DFT results

tetragonal Nb₃Al₂ (P4/mbm) by r2SCAN-L → conventional cell volume 170.7 Å³, number of formula units Z 2
La3O2NSe (R3m) by r2SCAN → conventional cell volume (hexagonal axes) 423.1 Å³, number of atoms in the cell 21
tetragonal CsPd₂As₂ (P4/mmm) by r2SCAN → conventional cell volume 129.5 Å³, number of formula units Z 1, volume per atom 25.90 Å³
CsCl-type TiRu by vdW-DF2 → conventional cell volume (2 atoms) 30.96 Å³
monoclinic Bi₂O₃ (P2₁/m) by r2SCAN+rVV10 → conventional cell volume 319.2 Å³, number of atoms in the cell 20
BN (P63/mmc) by r2SCAN → conventional cell volume 37.68 Å³, number of formula units Z 2
orthorhombic SrCaBeP₂ (Cmc2₁) by PET-MAD-S 1.6 (machine-learned potential) → conventional cell volume (20 atoms) 436.3 Å³
tetragonal Ag₄Al (I4/m) by r2SCAN → conventional cell volume 167.7 Å³, number of formula units Z 2, volume per atom 16.77 Å³